DFT results

crystal	space group	case	functional	remark	result	experiment
rutile-type RuO2	-	calculated at 600 K	DFT-r2SCAN	-	force from third-order IFCs as % of that from second-order IFCs at classical thermal displacements 19; four-phonon percentage of the total scattering rate of heat-carrying phonons 6; percentage contribution of tunneling to thermal conductivity 1	-
tetragonal Sn(110)/monoclinic Y2SiO5(20-1), fit 3	-	-	r²SCAN+rVV10 with HSE06 band edges	this method failed a lab check: a barrier's change between two metals on one substrate	n-SBH 2.36 eV; p-SBH 4.20 eV	-
Co2FeSnO6	R3	-	r²SCAN+U	-	largest phonon frequency in the Brillouin zone 678 cm⁻¹; highest long-wavelength LO phonon frequency ω_LO 671 cm⁻¹; mean phonon frequency 378 cm⁻¹; Debye characteristic temperature from the first moment of the phonon spectrum 725 K; maximum phonon gap 15 cm⁻¹; vibrational energy at 0 K 70.3 meV per atom	-
GaAs	-	nearest-neighbor As_Ga–H_i pair	DFT-HSE06	-	magnetic moment (q = +1) 0 μB; magnetic moment (q = -1) 0 μB	-
orthorhombic Ba2Ru3O9(OH)	#19	-	DFT-r2SCAN	-	volume 13.4 Å3/atom	-
cubic MnNiIrAl	#216	193Ir Mössbauer spectrum	DFT-r2SCAN	-	iridium isomer shift referenced to metallic iridium 0.52 mm/s; Ir quadrupole splitting 0.00 mm/s	-
triclinic Ti4O7	#1	-	r²SCAN+U	-	ΔE_f -3.24 eV/atom	Ti4O7 (β): formation enthalpy = -3404.5 kJ/mol (298 K)
hexagonal LaZn5(11-21)/cubic ZrN(100) junction	-	-	r²SCAN+rVV10	-	work of separation 1.59 J/m^2; shortest interfacial contact distance 2.11 Å; CPD 1.73 eV	-
ZnS–ZnS0.8125Te0.1875 heterointerface, (001) orientation, at the in-plane lattice constant of ZnS0.8125Te0.1875	-	-	HSE06 + spin-orbit coupling	-	CBO (ZnS0.8125Te0.1875 relative to ZnS) -0.0763 eV; VBO (ZnS relative to ZnS0.8125Te0.1875) -0.651 eV; computed energy gap of ZnS 3.19 eV; computed energy gap of ZnS0.8125Te0.1875 2.46 eV	-
monoclinic Ba4SiBr4	#12	-	r²SCAN+rVV10	-	electron DOS mass m_de 0.60 mₑ; N_c at 300 K 1.2e+19 cm⁻³; energy distance from the lowest conduction band to the next 0.90 eV; effective mass of holes 1.8 mₑ; hole DOS mass m_dh 3.9 mₑ; effective DOS N_v (T = 300 K) 1.9e+20 cm⁻³	-
triclinic AuRe3Se4 (012) surface	#2	-	r²SCAN+rVV10	-	surface energy σ 0.55 J/m^2	-
tetragonal AgIn2AlSb2Te2	#115	-	r²SCAN+rVV10	-	calculated density 5.49 g/cm³; energy above the convex hull of competing phases 37 meV per atom; atomization energy per atom 3.11 eV/atom	-
rhombohedral AlCmO3	#167	calculated at 600 K	DFT-r2SCAN	-	lattice thermal conductivity along the a axis within a single 100 nm grain 2.9 W/m·K; lattice thermal conductivity along the b axis within a single 100 nm grain 2.9 W/m·K; lattice thermal conductivity κ_L of an individual 100 nm crystallite along the c axis 4.0 W/m·K	-
cubic pyrochlore Y2Ge2O7	-	Ge_Y center	r²SCAN with HSE06 band edges	-	trap level E_t − E_v (+/−) 3.38 eV; trap depth E_c − E_t (+/−) 1.81 eV	-
PbFCl-type NdSF(001)/rhombohedral RbLaSe2(0001) junction, fit 2	-	-	r²SCAN+rVV10	-	work of separation 0.249 J/m^2; shortest interfacial contact distance 3.53 Å; interfacial dipole shift 2.41 eV	-
La2Ag4ZnGa3	P-4m2	neutral Ga-on-Ag antisite (site 1 of 3), 30-atom cell, from the pure elements	DFT-PBEsol	-	E_f -0.63 eV	-
Sr2TiO3F2	P4/nmm	N on O's site, site 4f at 0.75 0.25 0.29	DD-RSH-CAM	-	trap level E_t − E_v (0/−) 3.39 eV; trap depth E_c − E_t (0/−) 2.76 eV	-
AuAsOSe	P21	-	DFT-r2SCAN	-	effective mass of electrons 1.00 mₑ	-
β-WB	Cmcm	-	PBEsol + spin-orbit coupling	-	plasma frequency along the a axis 6.4 eV; ħω_p,b 7.1 eV; plasma energy along the c axis 7.9 eV	-
rhombohedral TeSe2 (10-17) surface	#166	top layer Se, then Te, from the bulk band edges	r²SCAN+rVV10	-	E_vac − E_CBM 5.04 eV	-
Eu2BN2Br	R-3m	-	DFT-HSE06	-	computed bandgap 1.68 eV	-
Nb3In on GaSb(001)	-	-	DFT-r2SCAN	-	interfacial energy per unit area (γ_int) 0.31 J/m^2	-
monoclinic CaNi2Sn2	#12	-	DFT-r2SCAN	-	DOS at E_F with SOC 0.56 per eV per atom	-
orthorhombic MgNiPt2	#65	-	r²SCAN + spin-orbit coupling	-	spin magnetisation 0.23 T	-